Simulation summary

According to r2SCAN+rVV10, RbBeP (P63/mmc) has a mean atomic volume of 22 Å3/atom.
According to r2SCAN+rVV10, Bi3Te2Cl10 (P-1, #2) has a min. optical phonon freq. of 20 cm⁻¹ and a highest optical phonon frequency for q → 0 including the nonanalytic term of 312 cm⁻¹.
According to r2SCAN, TiPtCu (I4mm) has a transport spin polarisation Pt (negative for minority spin) of 0.0 %, a minimum plasma energy ħω_p over all directions of 3.29 eV, a plasma frequency maximized over polarization directions of 4.01 eV, an electron mean free path–resistivity product λρ_0 of 15.1 10⁻¹⁶ Ω m², a resistivity × electron MFP, best axis of 13.7 10⁻¹⁶ Ω m² and a (ρλ)_max (worst axis) of 19.2 10⁻¹⁶ Ω m².
At the r2SCAN+rVV10 level, Cs2HfI6 (P-3m1, #164) shows a net magnetization of 0.0 μ_B/atom.
At the PET-OMAD-S (machine-learned potential) level, hcp Na shows a lowest ω_opt(Γ) (< 0 if imaginary) of 56.67 cm⁻¹.
According to r2SCAN, BeSc2S4 (P-3m1, #164) has a net magnetization of 0.0 μ_B/atom.
At the a constant relaxation time in r2SCAN with spin-orbit coupling level, NaCdSb (Pnma, #62) (temperature: 300, doping: 20) shows a thermopower at 300 K for electron doping of 10²⁰ cm⁻³ within the constant scattering time approximation of -52 μV/K and a thermopower at 300 K for hole doping of 10²⁰ cm⁻³ within the constant scattering time approximation of 99 μV/K.
At the r2SCAN+rVV10 level, KBrCl4 (I4/mcm, #140) shows a crystal density of 2.50 g/cm3 and a cohesive energy Ec of 2.12 eV atom⁻¹.
According to r2SCAN, Ti2CP2 (R-3m, #166) has a mean atomic volume of 14 Å3/atom.
At the HSEsol level, Cs2Ba3GeCl4 (Cmmm, #65) shows a calculated energy band gap of 0.0 eV.
At the r2SCAN level, Ti2Ru3RhSi2 (Pn-3m, #224) shows a crystal density of 8.68 g/cm3, a cohesive energy Ec of 6.30 eV atom⁻¹ and a DOS at the Fermi level of 0.30 per eV per atom.
According to r2SCAN, a (131) slab of CaNiSi2 (Cmcm, #63) (spin-unpolarized) has a surface energy of 1.2 J/m2.
According to r2SCAN+rVV10, Mg4ReN5 (I4/m, #87) has a mean atomic volume of 10 Å3/atom.
According to r2SCAN+rVV10, averaged at 300 K, B-β CsSnI3 has an avg. mh* of 0.08 m₀.
At the r2SCAN level, Li3RuZn2 (P4/mmm, #123) shows a mean atomic volume of 16 Å3/atom.
According to a switching path, Tm2GeI2 (R-3m, #166) has an ideal switching field of 0.0 MV/cm.